DFT results

r²SCAN predicts that Ca₂N₂S (C2/c) has a N–N nearest-neighbor distance of 1.25 angstrom, a distance between the nearest calcium and nitrogen atoms of 2.31 angstrom and a distance between the nearest calcium and sulfur atoms of 2.79 angstrom.
r2SCAN+U gives Na₃UI₂Br₆ (C2/m) a distance between the nearest uranium and bromine atoms of 2.71 angstrom and a distance between the nearest sodium and iodine atoms of 3.02 angstrom.
r2SCAN+rVV10 gives Tl₃InSb₂Se₆ (C2/m) a distance between the nearest indium and selenium atoms of 2.78 angstrom, a distance between the nearest antimony and selenium atoms of 2.88 angstrom and a distance between the nearest thallium and selenium atoms of 3.22 angstrom.
r²SCAN gives YRh₂Ga (P4/mmm) a distance between the nearest rhodium and gallium atoms of 2.78 angstrom and a distance between the nearest yttrium and rhodium atoms of 2.78 angstrom.
r²SCAN gives TiCuAl₂ (P4/mmm) a distance between the nearest copper and aluminum atoms of 2.71 angstrom and a distance between the nearest titanium and aluminum atoms of 2.71 angstrom.
r²SCAN predicts that La₂RhPd₃Si₄ (P4̄m2) has a distance between the nearest palladium and silicon atoms of 2.46 angstrom, a distance between the nearest rhodium and silicon atoms of 2.46 angstrom and a distance between the nearest lanthanum and palladium atoms of 3.23 angstrom.
r²SCAN gives AgCrO₄ (P2₁/c) an O–O nearest-neighbor distance of 1.42 angstrom, a distance between the nearest chromium and oxygen atoms of 1.62 angstrom and a distance between the nearest silver and oxygen atoms of 2.25 angstrom.
r2SCAN+U predicts that AgMnF₆ (I4/mmm) has a distance between the nearest manganese and fluorine atoms of 1.79 angstrom and a distance between the nearest silver and fluorine atoms of 2.08 angstrom.